| crystal | symmetry | case | theory | remark | result |
|---|---|---|---|---|---|
| Bi4MgTe7 | P-3m1 | - | r2SCAN+rVV10 | - | average QTAIM atomic volume of Bi 27.0 Å3; average QTAIM atomic volume of Mg 7.1 Å3; average QTAIM atomic volume of Te 41.1 Å3 |
| K2Pr4O2Cl9 | P21/m | - | r2SCAN+rVV10 | - | number of electrons in occupied 3p states per Cl atom 5.5; VBM-referenced center of mass of the occupied Cl 3p partial DOS -5.96 eV |
| Ag2Au3Zn7 | P2/m | - | r²SCAN | - | ηQ(Ag) 0.99 |
| BiMg2O2(PO4) | Pnma | Ho on Bi's site, in the growth that favours it most | r2SCAN with HSE06 band edges | - | E_form at the VBM (q = +2) 0.29 eV; E_form at the VBM (q = +1) 0.36 eV; E_form at the VBM (q = 0) 1.39 eV |
| Y2LuScO6 | P2_1/c | (001) surface, 8.6 Å film | HSE03 | doubtful: it includes the strain energy of another functional's geometry | surface energy σ 1.31 J m-2 |
| Cs3LaTe2O9 | P6_3/mmc | - | r²SCAN | - | Vzz(La) 8.34 ×10²¹ V/m²; ηQ(La) 0.00; size of the La NMR quadrupolar coupling CQ 41.6 MHz; highest zero-field quadrupole resonance frequency of the La nuclei 8.91 MHz; Vzz(Te) 1.85 ×10²¹ V/m²; ηQ(Te) 0.00 |
| Hf4ZnC2N | R-3m | - | r²SCAN | - | R at λ = 450 nm 49 %; R at λ = 550 nm 45 %; R at λ = 633 nm 45 %; R at λ = 650 nm 45 % |
| PdPtB | P2/m | - | r²SCAN | - | g(EF) 0.24 per eV per atom |
| La3Ni2Si4 | C2/m | - | r²SCAN | - | 400–700 nm absorption cross section per volume of a sphere in water in the small-particle limit 17 μm²/μm³; 700–1350 nm absorption cross section per volume of a sphere in water in the small-particle limit 6.6 μm²/μm³ |
| CuMg2GaS4 | I-42m | fluorine replacing sulfur (F(S)) | HSE | - | ε(+/0) − Ev 1.96 eV; Ec − ε(+/0) 1.00 eV; ε(0/−) − Ev 2.04 eV; Ec − ε(0/−) 0.92 eV |
| HgI | I4/mmm | at 2 GPa | LDA (VWN) | - | theoretical Eg (direct) 1.679 eV |
| CuAuS | Cmcm | - | HSE | - | theoretical bandgap 1.74 eV |